DFT results

* Sc<sub>4</sub>Ru<sub>8</sub>Ga<sub>2</sub>AlIn in I4/mmm, No. 139: PBEsol ΔH<sub>f</sub> -0.41 eV atom⁻¹
* BaBi<sub>2</sub>S<sub>4</sub> in R-3m, No. 166: r²SCAN+rVV10+SOC ΔH<sub>f</sub> -0.92 eV atom⁻¹
* Y<sub>3</sub>HfN<sub>4</sub> in Cmmm, No. 65: r2SCAN ΔH<sub>f</sub> -1.97 eV atom⁻¹
* Yb<sub>3</sub>Ge<sub>8</sub> in P-1, No. 2: r2SCAN ΔH<sub>f</sub> -0.46 eV atom⁻¹